Computed values

strained cells' levels (r2SCAN, without spin-orbit coupling) gives CdSb2Br2 (R-3m) (temperature: 900, bands: hse06, carriers: electrons, doping: 19) a conduction-band deformation potential of 3.2 eV.